Computed values

Calculations on holes in Sr3Sc2TeO9 in P-3m1 with r2SCAN+SOC yield a Seebeck coefficient S at room temperature and doping concentration 1e+18 cm⁻³ of 599 μV/K, a Seebeck coefficient S at room temperature and doping concentration 1e+19 cm⁻³ of 403 μV/K, a Seebeck coefficient S at room temperature and doping concentration 1e+20 cm⁻³ of 228 μV/K and a Seebeck coefficient S at room temperature and doping concentration 1e+21 cm⁻³ of 123 μV/K.
Calculations on SrLaAg2Ga2 in P-3m1 with DFT (r2SCAN) yield a lowest optical-branch frequency at the BZ center (negative for an imaginary mode) of 68.34 cm⁻¹.
Calculations on tetragonal Be1 Sb2 Sn1 in I-42d with r2SCAN+rVV10 yield a band center ε_5p − E_VBM of occupied Sb states of -3.04 eV.
With DFT-LDA, we obtain for a neutral vacant Ir site (Va_Ir) in cubic B1 Ir6 Ti2 in Fm-3m (36-atom supercell) a density of electronic states g(E) within roughly 0.4 eV on either side of the Fermi level of 0.393 states/eV per atom.
Calculations on monoclinic Mo1 Ta3 W1 in C2/m with SevenNet-0 (machine-learned potential) yield an enthalpy of formation of -0.2 eV atom⁻¹.
Calculations on L21 TiCu2Al with DFT-LDA yield a density of electronic states g(E) within roughly 0.4 eV on either side of the Fermi level of 0.459 states/eV per atom.
With r2SCAN with HSE06 band edges, we obtain for a Zn-on-Se antisite defect (Zn_Se) in cubic Be1 Se4 Zn3 in P-43m a number of unpaired spins in charge state +2 of 0.00, a number of unpaired spins in charge state +1 of 1, a number of unpaired spins in charge state 0 of 0.00, a number of unpaired spins in charge state -1 of 1 and a number of unpaired spins in charge state -2 of 0.00.
With r2SCAN with HSE06 band edges, we obtain for a substitutional Sb impurity at the Sn site (Sb_Sn) in orthorhombic K1 O5 P1 Sn1 in Pna21 (Wyckoff position 4a (0.25, 0.75, 0.8)) a zero-phonon line energy E_ZPL for capture of a hole by the defect with charge -1 of 3.99 eV, a reorganization energy for hole capture by the q = -1 defect of 1.40 eV, an average phonon energy for hole capture in charge state -1 of 66 meV, a lower limit on the Huang–Rhys factor for hole capture by a center of charge -1 of 21.2, a classical hole capture barrier (q = -1) of 1.20 eV and an emission maximum assuming radiative hole capture by a center of charge -1 of 2.59 eV.
Calculations on orthorhombic In1 Sc1 Te3 in Cmc21 with strained cells' levels (r2SCAN, without spin-orbit coupling) yield a deformation potential constant E1 for electrons of 1.6 eV.
Calculations on monoclinic Ag1 La6 Ru3 in P21/m with DFT (r2SCAN) yield a ρλ figure of merit along the worst transport axis of 44.1 ×10⁻¹⁶ Ω m².
Calculations on TiIr/In2AsP(001) with r2SCAN with HSE06 band edges (remark: this method failed its lab check) yield an n-type Schottky barrier of -0.27 eV and a p-type Schottky barrier of 1.02 eV.
With DFT (r2SCAN), we obtain for monoclinic Ni1 Si2 Sr2 in C2/m a volume of 23 Å³ per atom.